| formula | symmetry | case | functional | result | measured |
|---|---|---|---|---|---|
| SrNi2(AsO4)2 | R-3 | - | r²SCAN+U | formation energy -1.81 eV/atom | - |
| orthorhombic In₅TaHf₆ | Cmmm, #65 | - | DFT-r2SCAN | mean Bader charge (Hf) 0.82 e; mean Bader charge (Ta) -0.60 e; mean Bader charge (In) -0.86 e | - |
| tetragonal AlZnCu₂ | P4/mmm, #123 | - | DFT-r2SCAN | bulk modulus 138 GPa | - |
| monoclinic ordered Sr₁.₅Ca₀.₅Bi₃ | C2, #5 | - | MACE-MPA-0 (machine-learned potential) | transverse speed of sound in a polycrystal 1.441 km/s; elastic Debye temperature 145.4 K | - |
| monoclinic PdLa₂S₃ | C2/c, #15 | - | r²SCAN with spin–orbit coupling | valence spin splitting 0.00 meV; valence spin splitting coefficient α 0.00 eV Å; conduction spin splitting 0.00 meV; conduction spin splitting coefficient α 0.00 eV Å | - |
| SmMoO4F | P21/c | at 600 K | DFT-r2SCAN | cubic forces at classical thermal displacements percent of harmonic 20; four phonon percent of heat carrying phonons scattering 34; tunnelling percent of conductivity 40 | - |
| monoclinic K₂FeC₂O₆ | C2/m, #12 | - | r²SCAN+U | mean Bader basin volume (K) 17.2 Å³; mean Bader basin volume (Fe) 9.6 Å³; mean Bader basin volume (C) 3.2 Å³; mean Bader basin volume (O) 14.0 Å³ | - |
| Fe3Si | Fm-3m | - | BEEF-vdW | formation energy -0.28 eV/atom | formation enthalpy = -93.8 kJ/mol, or -0.243 eV/atom (298 K) |